Simulation summary

compound & symmetry & functional & result \\
\hline
InTeBr & P2$_1$/c & r²SCAN+rVV10 & ρ$_{calc}$ 5.14 g/cm^3; energy relative to the most stable decomposition products -10 meV/atom; E$_{coh}$ per atom 2.90 eV per atom \\
lithium rhodium bromide Li$_6$RhBr$_8$ & I4/mmm & r²SCAN+rVV10 & ρ$_{calc}$ 4.11 g/cm^3; energy relative to the most stable decomposition products 43 meV/atom; E$_{coh}$ per atom 3.27 eV per atom \\
Heusler LiPd$_2$Ga & - & r²SCAN & ρ$_{calc}$ 8.90 g/cm^3; E$_{coh}$ per atom 3.85 eV per atom; electronic DOS g(E$_F$) 0.441 per eV per atom \\
La-Cu-Sn compound LaCuSn & P6$_3$/mmc & r²SCAN & ρ$_{calc}$ 7.06 g/cm^3; energy relative to the most stable decomposition products -49 meV/atom; E$_{coh}$ per atom 4.35 eV per atom; electronic DOS g(E$_F$) 0.16 per eV per atom \\
LaNi$_2$BP$_2$ & I4/mmm & r²SCAN & ρ$_{calc}$ 6.18 g/cm^3; energy relative to the most stable decomposition products 167 meV/atom; E$_{coh}$ per atom 5.15 eV per atom; electronic DOS g(E$_F$) 0.24 per eV per atom \\
L21 GdPd$_2$Sn & - & GGA-PBE & ρ$_{calc}$ 10.12 g/cm^3; energy relative to the most stable decomposition products 29 meV/atom; E$_{coh}$ per atom 4.39 eV per atom; electronic DOS g(E$_F$) 0.56 per eV per atom \\
CeRu3B2 & #191 & r²SCAN & ρ$_{calc}$ 9.79 g/cm^3; energy relative to the most stable decomposition products -23 meV/atom; E$_{coh}$ per atom 6.41 eV per atom; electronic DOS g(E$_F$) 0.65 per eV per atom \\
Al(OH)F$_2$ & C2/c & r²SCAN & ρ$_{calc}$ 3.19 g/cm^3; energy relative to the most stable decomposition products 2 meV/atom; E$_{coh}$ per atom 5.05 eV per atom \\